Calculated properties

When orthorhombic Y2NiRhAl in Imm2, orthorhombic is calculated with DFT-r2SCAN, the interband ε2 (3 eV) is 13 and the interband ε2 (5 eV) is 5.9.
We ran DFT-r2SCAN on hexagonal V6Sn2C in P-62m, hexagonal and found that its mean Bader basin volume (V) is 11.9 Å³, its mean Bader basin volume (Sn) is 23.8 Å³ and its mean Bader basin volume (C) is 11.0 Å³.
We ran DFT-r2SCAN on hexagonal Nb6MnGa2 in P-62m, hexagonal and found that its mean spins within spheres (Mn) is 1.30 μB.
We ran DFT-r2SCAN on monoclinic AuIrS2 in C2/c, monoclinic and found that its electron mass (at 6° from the normal to the ab plane) is 0.29 m_e, its electron mass (at 6° from a) is 0.32 m_e and its electron mass (along b) is 0.68 m_e.
We ran r²SCAN+rVV10 on monoclinic TlCu2BrCl2 in P2_1/m, monoclinic and found that its formation energy is -0.72 eV/atom.
We ran r²SCAN+rVV10 on a film of cubic ZrIr3(110) on orthorhombic Sr3GeO(100) (remark: this method failed a lab check: work of separation) and found that its work of separation is 2.41 J/m².
We ran rev-vdW-DF2 on orthorhombic Sc2S2Te in Immm, orthorhombic and found that its bulk modulus is 54 GPa.
We ran r²SCAN shifted to the HSE06 gap + SOC on tetragonal Cs2PbCl2F2 in I4/mmm, tetragonal and found that its refractive index at 589 nm (across c) is 1.75 and its refractive index at 589 nm (along c) is 1.87.
When cubic ZrPtAuZn in F-43m, cubic is calculated with DFT-r2SCAN, the interband ε2 (0.5 eV) is 98, the interband ε2 (0.75 eV) is 55, the interband ε2 (1 eV) is 26, the interband ε2 (1.25 eV) is 15, the interband ε2 (1.5 eV) is 10 and the interband ε2 (2 eV) is 8.0.
We ran r²SCAN+U on Ba2EuPuO6 in P21/c and found that its nearest neighbours (Pu–O) is 2.14 Å, its nearest neighbours (Eu–O) is 2.30 Å and its nearest neighbours (Ba–O) is 2.69 Å.
When CaC4O4 in I41/amd is calculated with DFT-r2SCAN, the formation energy is -1.28 eV/atom.
When monoclinic KBeCrO3 in P2_1/m, monoclinic is calculated with r²SCAN+U, the electron mass (along b) is 3.9 m_e and the electron mass (along [101]) is 7.3 m_e.
We ran DFT-r2SCAN on monoclinic SmDyEr2N4 in P2/m, monoclinic (remark: 4f levels left out) and found that its energy above hull is 17 meV/atom and its density is 9.95 g/cm³.
We ran DFT-r2SCAN on monoclinic La6Cu2Sn7 in C2/m, monoclinic and found that its formation energy is -0.79 eV/atom.
We ran BEEF-vdW on rock-salt ThC in Fm-3m and found that its volume is 19.2 Å³/atom.
We ran DFT-r2SCAN on orthorhombic Cu2Au6Al in Fmmm, orthorhombic and found that its mean interband ε2 from 800 to 2500 nm is 29.
We ran DFT-r2SCAN on tetragonal NaBa2CoN2 in P4_2/mnm, tetragonal and found that its shear modulus is 21 GPa and its Young's modulus is 55 GPa.
We ran DFT-r2SCAN on orthorhombic CaNi5Sn3 in Cmcm, orthorhombic and found that its nearest neighbours (Ni–Sn) is 2.46 Å, its nearest neighbours (Ni–Ni) is 2.47 Å and its nearest neighbours (Ca–Ni) is 3.12 Å.
When a neutral v_Pd center in rhombohedral SrCa2Pd2Pt7 in R-3m, rhombohedral (Pd-rich) is calculated with DFT-r2SCAN, the unrelaxed formation energy is 0.99 eV and the change of net moment is 0.0 μB.
When hole carriers in trigonal CaCu2S2 in P-3m1, trigonal is calculated with r²SCAN + SOC, the highest power factor over relaxation time (300 K) is 15 ×10¹⁰ W/(m K² s), the highest power factor over relaxation time (600 K) is 41 ×10¹⁰ W/(m K² s) and the highest power factor over relaxation time (900 K) is 63 ×10¹⁰ W/(m K² s).
We ran DFT-r2SCAN on orthorhombic ordered Mg0.5Zn0.5O in Pmc2_1, orthorhombic and found that its formation energy is -2.25 eV/atom.
We ran DFT-HSE06 on monoclinic Lu4HfGe2O12 in C2/m, monoclinic and found that its volume is 11.7 Å³/atom.
We ran r²SCAN+rVV10 on tetragonal KIn3Se4 in I422, tetragonal and found that its net magnetic moment is 0.00 μB/atom.
We ran DFT-r2SCAN on Cs2HgPdF6 in I4/mmm and found that its field gradient's asymmetry (Cs) is 0.00.
When an AlxGa1−xSb (x = 0.4375)/InP1−xSbx (x = 0.375) heterostructure (substrate: Al0.4375Ga0.5625Sb(001)) is calculated with HSE06 + SOC, the electron barrier from the first layer into the second is -0.825 eV, the hole barrier from the first layer into the second is 0.219 eV, the calculated first layer's gap is 1.125 eV and the calculated second layer's gap is 0.519 eV.
When a two-dimensional (2D) nanosheet of monoclinic HfSSe in Cm, monoclinic (1 layer) is calculated with rVV10, the cleavage energy is 0.37 J/m2.
When moncheite (platinum ditelluride) (+2.25% shear strain between [1-100] and [11-20]) is calculated with DFT-PBEsol, the lowest optical phonon at the zone centre (negative if imaginary) is 100.6 cm⁻¹.
When monoclinic SrCa6Zn2 in C2/m, monoclinic is calculated with DFT-r2SCAN, the states at the Fermi level per eV per atom of its element (Sr 4d) is 1.04, the states at the Fermi level per eV per atom of its element (Ca 3d) is 0.77 and the states at the Fermi level per eV per atom of its element (Zn 3d) is 0.007.
When triclinic Na12Co4(TeO4)(CO3)4(PO4)3 in P1, triclinic is calculated with r²SCAN+U (remark: the magnetic order is undecided), the largest atomic moment is 2.61 μB, the magnetisation is 0.02 T and the lead of parallel spins over the best other order is -4 meV per magnetic atom.
When orthorhombic CaBi2S4 in Pnma, orthorhombic is calculated with r²SCAN+rVV10 shifted to the HSE06 gap, the calculated onset above band gap is 0.34 eV, the onset of direct absorption at 10 per μm is 2.91 eV, the direct absorption at 589 nm is 0.00 per μm and the efficiency of an ideal solar cell 0.5 μm thick by direct absorption is 12.3 %.
When tetragonal ZnBeTe2 in P-4m2, tetragonal is calculated with r²SCAN+rVV10 shifted to the HSE06 gap, the calculated onset above band gap is 0.54 eV, the onset of direct absorption at 10 per μm is 3.76 eV, the direct absorption at 589 nm is 0.00 per μm and the efficiency of an ideal solar cell 0.5 μm thick by direct absorption is 3.8 %.
We ran DFT-r2SCAN on tetragonal GaAl8 in I4/mmm, tetragonal and found that its field gradient Vzz (Ga) is -0.60 ×10²¹ V/m², its field gradient's asymmetry (Ga) is 0.00, its quadrupole coupling size (Ga) is 2.47 MHz and its highest NQR line (Ga) is 1.24 MHz.